Computed values

Formula, Space group, Case, Method, Remark, Result
Na3BrI2, Cm, P1 order, DFT-PBEsol, -, D_calc 2.755 g/cm^3; mean nearest-neighbour distance 2.915 Å; lattice constant a 8.373 Å; b-axis length 14.57 Å; unit-cell edge length c 8.415 Å; conventional unit-cell parameter β 108.9 deg
CrRh2Pt, "P4/mmm, No. 123", -, DFT-r2SCAN, -, D_calc 13.44 g/cm^3; formation energy ΔE_cp relative to the most competing phases 1 meV/atom; cohesive energy (E_coh) 5.25 eV/atom; density of states at the Fermi level 1.00 per eV per atom
Hg3Mg5S5Se3, "P3m1, No. 156", -, DFT-r2SCAN, -, D_calc 4.619 g/cm^3; mean nearest-neighbour distance 2.508 Å; lattice constant a 4.148 Å; unit-cell edge length c 27.04 Å; mean bond length between the Mg site and its 4 nearest neighbours 2.505 Å
"amorphous Se-Te-Sb (40.5 at.% Te and 19 at.% Sb, balance Se)", -, -, a learned potential, -, mass density ρ_m 5.411 g/cm^3; number density of atoms 30.514 atoms/nm³; average CN 2.534
amorphous Zn28Ga27In23Sn22 oxide, -, -, r2SCAN+rVV10, a learned potential made the glass, material density 6.05 g/cm^3
Ti3Nb7B20, "Pmmm, No. 47", -, DFT-r2SCAN, -, D_calc 6.20 g/cm^3; formation energy ΔE_cp relative to the most competing phases 0 meV/atom; cohesive energy (E_coh) 6.97 eV/atom; density of states at the Fermi level 0.26 per eV per atom
Ti3Mn4Al, "P4/mmm, No. 123", -, DFT-r2SCAN, -, D_calc 5.75 g/cm^3; cohesive energy (E_coh) 4.02 eV/atom; density of states at the Fermi level 0.93 per eV per atom
MgSb2SiTe6, "P-3, No. 147", -, r2SCAN+rVV10, -, D_calc 5.63 g/cm^3; formation energy ΔE_cp relative to the most competing phases 43 meV/atom; cohesive energy (E_coh) 2.99 eV/atom; density of states at the Fermi level 0.51 per eV per atom